Simulation summary

rhombohedral Y-Re-In compound Y<sub>2</sub>Re<sub>3</sub>In (0001) surface (R-3m, rhombohedral)
functional: r²SCAN
specific surface energy: 1.35 J/m²

tetragonal Zr-Fe-Ir compound Zr<sub>2</sub>FeIr (P4/mmm, tetragonal)
functional: r²SCAN
Drude plasma frequency: 4.48 eV
r.m.s. Fermi speed: 5.01 ×10⁵ m/s
product of resistivity and mean free path: 13.1 ×10⁻¹⁶ Ω m²
ω<sub>p</sub>,min: 4.16 eV
Drude plasma energy (maximum over directions): 4.63 eV
best-axis ρλ: 11.9 ×10⁻¹⁶ Ω m²

tetragonal BaSrMo<sub>2</sub>O<sub>6</sub> (barium strontium molybdenum oxide) (I4/mmm, tetragonal)
functional: r²SCAN+U
Sr quadrupolar coupling constant C<sub>Q</sub> (absolute value): 13.1 MHz
highest Sr NQR frequency: 2.18 MHz
main component V<sub>zz</sub> of the EFG tensor at Mo: 2.47 ×10²¹ V/m²
Mo-site field-gradient asymmetry parameter: 0.00
Mo quadrupolar coupling constant C<sub>Q</sub> (absolute value): 1.31 MHz
highest Mo NQR frequency: 0.394 MHz

orthorhombic Nb-Mo-Ir-Co compound Nb<sub>3</sub>MoIr<sub>6</sub>Co<sub>6</sub> (Imm2, orthorhombic)
functional: r²SCAN
mean atomic volume: 13.7 Å^3/atom

rhombohedral LiPu<sub>3</sub>Br<sub>8</sub> (lithium plutonium bromide) (R-3m, rhombohedral)
functional: HSE
calculated E<sub>g</sub> (one spin channel): 5.50 eV

tetragonal BeCu<sub>2</sub>SiTe<sub>4</sub> (I-42m, tetragonal), P replacing Si (PSi), under the most favorable growth conditions for the defect
functional: r²SCAN+rVV10 with HSE06 band edges
energy of defect formation with the Fermi level at the gap centre: 1.73 eV

monoclinic HgZnSe<sub>2</sub> (mercury zinc selenide) (Cm, monoclinic), 50% unlike-species pairs, Pm ordering
functional: GGA-PBEsol
mean atomic volume: 25.6 Å^3/atom

orthorhombic GaMg<sub>2</sub>PN<sub>4</sub> (Pmn2<sub>1</sub>, orthorhombic), Al replacing Mg (AlMg), under the most favorable growth conditions for the defect
functional: r²SCAN with HSE06 band edges
defect formation energy ΔH<sub>D</sub>,q (q = +1, E<sub>F</sub> = E<sub>V</sub>): -1.85 eV

orthorhombic Ga<sub>4</sub>Te<sub>3</sub> (gallium telluride) (Pnnm, orthorhombic)
functional: r²SCAN+rVV10
average QTAIM atomic volume of Ga: 19.6 Å3
average QTAIM atomic volume of Te: 35.5 Å3

monoclinic C<sub>6</sub>H<sub>16</sub>F<sub>4</sub>N<sub>2</sub>Si (P2<sub>1</sub>, monoclinic)
functional: r²SCAN+rVV10
formation enthalpy: -0.74 eV atom⁻¹

tetragonal Ac<sub>2</sub>CoFeO<sub>6</sub> (actinium cobalt iron oxide) (P4/mmm, tetragonal)
functional: r²SCAN+U
in-plane (ab) electron effective mass: 24 m0
electron effective mass along c: 0.47 m0

trigonal CaBa<sub>3</sub>Ge<sub>2</sub>O<sub>6</sub> (P-3m1, trigonal), valence-band holes
functional: HSE06 + SOC
Seebeck coefficient α for a doping density of 1e+18/cm³ at 300 K: 494 μV/K
Seebeck coefficient α for a doping density of 1e+19/cm³ at 300 K: 298 μV/K
Seebeck coefficient α for a doping density of 1e+20/cm³ at 300 K: 126 μV/K
Seebeck coefficient α for a doping density of 1e+21/cm³ at 300 K: 34 μV/K

monoclinic TaPtTe<sub>2</sub> (tantalum platinum telluride) (P2<sub>1</sub>/c, monoclinic)
functional: r²SCAN+rVV10
calculated bandgap: 0.00 eV

tetragonal Sc-Rh-In-Ga compound Sc<sub>2</sub>Rh<sub>4</sub>InGa (P4/mmm, tetragonal)
functional: r²SCAN
main component V<sub>zz</sub> of the EFG tensor at Rh: -0.27 ×10²¹ V/m²
Rh-site field-gradient asymmetry parameter: 0.82
main component V<sub>zz</sub> of the EFG tensor at In: 0.33 ×10²¹ V/m²
In-site field-gradient asymmetry parameter: 0.00
In quadrupolar coupling constant C<sub>Q</sub> (absolute value): 6.10 MHz
highest In NQR frequency: 1.02 MHz

monoclinic Bi<sub>2</sub>IrO<sub>6</sub> (bismuth iridium oxide) (Pc, monoclinic)
functional: r²SCAN
remark: without LO-TO splitting
top zone-centre optical mode: 716 cm^-1

cubic Cr<sub>3</sub>IrN (chromium iridium nitride) (Pm-3m, cubic)
functional: r²SCAN
ρ: 11.08 g/cc
avg. NN distance r<sub>NN</sub>: 2.050 Å
average distance between Cr and its 2 nearest neighbours: 1.893 Å